Calculated properties

r2SCAN meta-GGA gives a (010)-oriented LaRhIn2 surface (Cmcm) (terminated by La over 2 In) an average surface stress (f_xx + f_yy)/2 (positive in tension) of 1.8 N/m. r2SCAN meta-GGA gives OsSeS (P21/c) an osmium 5d occupation number per atom of 6.9, an occupied Os 5d band centre relative to the VBM of -2.47 eV, a selenium 4p occupation number per atom of 4.1, an occupied Se 4p band centre relative to the VBM of -4.57 eV, a sulfur 3p occupation number per atom of 4.2 and an occupied S 3p band centre relative to the VBM of -5.03 eV. r2SCAN meta-GGA gives Mg2Pd5Sb2 (P4/mmm) a Fermi-level DOS including spin-orbit effects of 0.35 per eV per atom. r2SCAN meta-GGA gives ZnSiAsP (I212121) an average atomic basin volume of zinc from Bader analysis of 14.9 Å3, an average atomic basin volume of silicon from Bader analysis of 10.9 Å3, an average atomic basin volume of arsenic from Bader analysis of 27.9 Å3 and an average atomic basin volume of phosphorus from Bader analysis of 27.0 Å3. the Wannier-Mott model (on r2SCAN's masses and permittivity) predicts that Zn2InSbO6 (R3) (remark: by the Wannier-Mott model) has a calculated exciton binding energy included in the optical gap of 0.15 eV. r2SCAN+rVV10 gives Ti5S8 (Cm) a D(E_F) of 0.47 per eV per atom. rev-vdW-DF2 predicts that a sheet of W2STe3 (Pm) (2 layers) has a calculated bandgap of 0.00 eV. r2SCAN meta-GGA predicts that ZnAlON (Pca21) (at 600 K) has a 50% thermal conductivity accumulation frequency at 100 nm grain size of 156 cm-1 and a 90% thermal conductivity accumulation frequency at 100 nm grain size of 350 cm-1. r2SCAN meta-GGA predicts that RbLiOs2O8 (C2/m) has a mean local plus induced spin moment per Os atom of 1 μB. r2SCAN+rVV10 with HSE06 band edges predicts that a cubic CdS (110)/orthorhombic inverse perovskite Sr3SiO (100) heterostructure has an E_v(CdS) - E_v(Sr3SiO) of -1.73 eV and an E_c(CdS) - E_c(Sr3SiO) of -0.31 eV. r2SCAN meta-GGA predicts that Rb3Li2F6 (Fmmm) has a mean-field ordering temperature of 255 K, a T_CW of 255 K and an energy span of the magnon dispersion of 1040 meV. DFT-LDA gives a sheet of Hf2ZrTiSe8 (P2) (1 layer) a surface ionisation energy of 5.76 eV. PBE0 gives spinel CdCr2Se4 (Fd-3m) a local spin moment on Cr of 3.03 μB. HSE06 hybrid DFT gives C24H16Cl4I2N4O4Ru2 (P-1) a calculated bandgap of 3.17 eV. r2SCAN meta-GGA predicts that luberoite (Pt5Se4) has an interband imaginary permittivity ε″ at 0.5 eV of 74, an interband imaginary permittivity ε″ at 0.75 eV of 43, an interband imaginary permittivity ε″ at 1 eV of 32, an interband imaginary permittivity ε″ at 1.25 eV of 30, an interband imaginary permittivity ε″ at 1.5 eV of 26 and an interband imaginary permittivity ε″ at 2 eV of 18. HSE06 hybrid DFT gives MgAu2F12 (P-4m2) a calculated direct gap E_g^dir of 3.53 eV, a calculated electronic band gap E_g with SOC included of 3.47 eV and a calculated lowest direct energy gap with spin–orbit effects of 3.54 eV. r2SCAN+rVV10 and r2SCAN gives AgMgInSe3 (Cm) a Fröhlich coupling constant α for electrons of 0.381, a polaron binding energy E_pol (electron) of 11 meV, an electron polaron effective mass of 0.14 mₑ, a hole Fröhlich coupling constant of 1.20, a polaron binding energy for holes of 34 meV and a hole effective mass including the polaron correction of 1.2 mₑ. DFT (PBEsol) gives rock-salt magnesium selenide (Fm-3m) (+4.5% biaxial strain in the (110) plane, other dimensions held) a lowest ω_opt(Γ) (< 0 if imaginary) of 105.7 cm-1, an average ε_∞ of 6.861 and an orientationally averaged refractive index in the long-wavelength limit of 2.619. As measured, unstrained MgSe (rock salt, Fm-3m) has a refractive index of 2.44 (at 589 nm). As measured, unstrained MgSe (rock-salt, Fm-3m) has an electronic permittivity of 5.95. r2SCAN meta-GGA gives the (111) surface of Cu3Zn (Pm-3m) (8.4 Å film) an average nearest-neighbour interatomic distance of 2.538 Å, a vertical distance between the film's topmost and bottommost nuclei of 6.474 Å and a minimum distance between any two atoms of 2.532 Å. HSE06+D3 predicts that Sr2CdI6 (P-31m) has a calculated bandgap of 3.52 eV. r2SCAN meta-GGA gives EuNpP2 (R-3m) a magnetisation μ_0M of 1.18 T and a DOS spin polarization at E_F of 100 %. r2SCAN meta-GGA gives As2O5 (P41212) a mean Bader charge on arsenic atoms of 2.93 e and a mean Bader charge on oxygen atoms of -1.17 e. r2SCAN meta-GGA gives Sr2ZnCoO2S2 (P3m1) a mean local plus induced spin moment per Co atom of 3 μB. r2SCAN meta-GGA gives V6GaSb (Amm2) a nearest-neighbour V–V distance of 2.47 Å, a nearest-neighbour V–Ga distance of 2.60 Å and a nearest-neighbour V–Sb distance of 2.65 Å.